Calculated properties

Mn$_{6}$Ir$_{2}$N (I4/mmm); r2SCAN meta-GGA; volume of the conventional unit cell 234.4 Å³; number of formula units Z 2; volume per atom 13.02 Å³
hexagonal Nd(OH)$_{3}$; r2SCAN meta-GGA; volume of the conventional unit cell 134.1 Å³; number of formula units Z 2; volume per atom 9.580 Å³
Hg$_{3}$(BF$_{4}$)$_{2}$S$_{2}$ (R$\bar{3}$m); HSE06+D3; volume of the conventional unit cell (hexagonal axes, Z = 3) 847.3 Å³
Co$_{21}$NiPt$_{2}$ (Immm); SevenNet-l3i5 (machine-learned potential); volume of the conventional unit cell 544.6 Å³; number of formula units Z 2; volume per atom 11.35 Å³
Hf$_{2}$N$_{2}$S (P$\bar{3}$m1); DFT (PBEsol); volume of the conventional unit cell (Z = 1) 69.37 Å³
AgInTe$_{2}$ (I$\bar{4}$2m); PET-MAD-S 1.6 (machine-learned potential); volume of the conventional unit cell (Z = 4) 548.7 Å³
Rb$_{2}$MoCl$_{4}$Br$_{2}$ (I4/mmm); HISS; volume of the conventional unit cell (Z = 2) 557.4 Å³; volume per atom 30.97 Å³
In$_{4}$GaTe$_{5}$ (Immm); DFT (PBEsol); volume of the conventional unit cell 566.2 Å³; number of formula units Z 2